Simulation summary

| Formula | Space group | System | measured | Method | Remark | Result |
|---|---|---|---|---|---|---|
| triclinic Cs2H2SiP4O14 | #2 | (10-1) facet, terminated by H (out of HP), with O, Cs, O, P (out of HP) and O beneath | - | DFT-r2SCAN | - | E_SS − E_V (filled surface states) 0.11 eV; scalar surface stress ½ Tr f (positive if tensile) 0.3 N/m |
| monoclinic Ce3Th3O11 | #6 | - | - | r²SCAN+U | - | PDOS(E_F) of cerium 5d orbitals per eV per atom of Ce 0.045; PDOS(E_F) of cerium 4f orbitals per eV per atom of Ce 3.22; PDOS(E_F) of thorium 6d orbitals per eV per atom of Th 0.010; PDOS(E_F) of thorium 5f orbitals per eV per atom of Th 0.011; PDOS(E_F) of oxygen 2p orbitals per eV per atom of O 0.016 |
| tetragonal Rb2PtH4 | #136 | - | - | DFT-r2SCAN | - | SOC-corrected cohesive energy 2.75 eV per atom |
| hexagonal Ag7Zn2 | #189 | - | - | DFT-r2SCAN | metallic, and in good metals electrons carry most of the heat | bulk-to-shear modulus ratio 3.60; P-wave velocity V_P 3.79 km/s; shear sound velocity 1.71 km/s; Debye velocity 1.92 km/s; Debye temp. 224 K; κ_min 0.62 W m⁻¹ K⁻¹ |
| Nb3AuGa2 | Cmmm | - | - | DFT-r2SCAN | - | real part of the dielectric constant at a wavelength of 633 nm 2.3; imaginary permittivity ε″ at 633 nm 21 |
| CuAu-I Ga0.5Al0.5As | - | - | - | DFT-r2SCAN | - | elastic constant C11 144 GPa; elastic constant C12 25.8 GPa; elastic constant C13 53.0 GPa; elastic constant C33 117 GPa; elastic constant C44 58.8 GPa; elastic constant C66 32.1 GPa |
| rhombohedral CoHfF6 | #148 | - | - | r²SCAN+U and HSE06 | - | highest LO frequency of the IR-active modes 618 cm⁻¹ |
| monoclinic Cu3PSe3S | #8 | Mg_Cu center, Wyckoff site 2a, (x, y, z) = (0, 0, 0), atomic chemical potentials minimizing the defect formation energy | - | r²SCAN with HSE06 band edges | further charges may be stable | midgap formation energy 1.02 eV |
| orthorhombic ZnSiO3 | #62 | lattice parameters set to ZnGeO3 values | - | DFT-r2SCAN | - | calculated smallest valence-to-conduction band gap at the same k-point 3.286 eV |
| NpP | P63/mmc | - | - | DFT-HSE06 | - | calculated E_gap 0.00 eV |
| YZr3 | P-6m2 | - | - | DFT-r2SCAN | - | mean Y Bader volume 21.6 Å^3; mean Zr Bader volume 26.2 Å^3 |
| film of AlB2-type YSi2 (11-20) on InN (10-10) | - | - | - | r²SCAN+rVV10 | this method failed a lab check: work of separation | interface separation energy 1.70 J/m2 |
| cubic La7Sn | #225 | - | - | DFT-r2SCAN | - | minimum La–La interatomic distance 3.63 Å; shortest La–Sn distance 3.63 Å |
| hexagonal Na5Ge3 | #193 | - | - | r²SCAN, for the best-conducting or the mean polarisation | - | lowest plasmon energy ħω_p (highest-conductivity or averaged polarization) 10.44 eV |
| monoclinic TiWO4 | #12 | - | - | r²SCAN+rVV10 | - | bulk elastic modulus 243 GPa |
| C4H7I2NS2 | Cc | - | - | DFT-r2SCAN | - | hole effective mass m_h* harmonically averaged over directions 3.798 m_0 |
| hexagonal BaSb | #187 | - | - | DFT-HSE06 | - | calculated E_gap 0.63 eV |
| Sr2AgAuO4 | C2/m | electrons | - | HSE06 + SOC | - | (PF/τ)_max (300 K) 14 ×10¹⁰ W/(m K² s); (PF/τ)_max (600 K) 36 ×10¹⁰ W/(m K² s); (PF/τ)_max (900 K) 59 ×10¹⁰ W/(m K² s) |
| monoclinic Ba2ThCu2Se5 | #12 | (010) facet, 8.4 Å thin film | - | DFT-HSE06 | - | specific surface energy 0.60 J/m2 |
| orthorhombic Co3Ga2Ge | #65 | FM state | - | BEEF-vdW | - | density of states N(E) averaged over approximately E_F ± 0.4 eV 0.520 states/eV per atom; spin polarisation of the electronic states near the Fermi level 20.91 %; maximum atom-resolved spin moment 0.557 μ_B |
| NdTm3S6 | P21/m | - | - | DFT-HSE06 | 4f levels left out | calculated minimum direct energy gap 1.39 eV; calculated SOC-corrected band gap 1.37 eV |
| trigonal MgRuIrO6 | #163 | absolute temperature 300 K | - | DFT-r2SCAN | - | frequency below which phonons contribute 50% of κ_L in 100 nm grains 105 cm⁻¹; frequency below which phonons contribute 90% of κ_L in 100 nm grains 241 cm⁻¹ |
| Fe4RhAl5 | Pmmm | - | - | DFT-r2SCAN | - | magnetization M 0.00 μB per atom |
| tetragonal V2Co9Pd | #123 | - | - | DFT-r2SCAN | - | μ_V -1.32 μ_B; μ_Pd 0.33 μ_B |
| tetragonal BaPtZn2Sn | #107 | - | - | DFT-r2SCAN | - | ε_2^inter(0.5 eV) 17; ε_2^inter(0.75 eV) 31; ε_2^inter(1 eV) 31; ε_2^inter(1.25 eV) 36; ε_2^inter(1.5 eV) 27; ε_2^inter(2 eV) 23 |
| SrZnIn4 | Cmcm | - | - | DFT-r2SCAN | - | E_f -0.31 eV per atom |
| orthorhombic Ba2BiVO6 | #36 | - | - | DFT-r2SCAN | - | wavenumber of the most intense infrared band 252 cm⁻¹; integrated molar absorption coefficient of the strongest IR band 1276 km/mol; total integrated IR intensity 6875 km/mol; highest LO frequency of the IR-active modes 867 cm⁻¹ |
| orthorhombic Ca2RhP | #38 | - | - | DFT-r2SCAN | - | ε_2^inter(0.5 eV) 10; ε_2^inter(0.75 eV) 5.9; ε_2^inter(1 eV) 6.2; ε_2^inter(1.25 eV) 10; ε_2^inter(1.5 eV) 12; ε_2^inter(2 eV) 15 |
| TiO2(B) | C2/m | Tb on the Ti site, crystallographic site 4i, (x, y, z) = (0.1, 0, 0.21) | - | r²SCAN with HSE06 band edges | 4f levels left out | (-1/+3) CTL above the VBM 1.05 eV; (-1/+3) CTL below the CBM 3.33 eV |
| hexagonal CaYPd4Al2 | #187 | - | - | DFT-r2SCAN | - | density of electronic states at ε_F 0.49 per eV per atom |
| hexagonal ZrS2 | #194 | - | ZrS2 (P-3m1): cohesive energy 5.98 eV per atom (heats of formation); ZrS2 (phase not stated): density 3.87 g/cm³ (hexagonal) | r²SCAN+rVV10 | - | energy above the hull (EAH) 26 meV/atom; cohesive energy 5.81 eV per atom; volumetric mass density 3.44 g/cc |
| orthorhombic Pd3BiAs | #71 | - | - | DFT-r2SCAN | - | density of electronic states at ε_F 0.48 per eV per atom |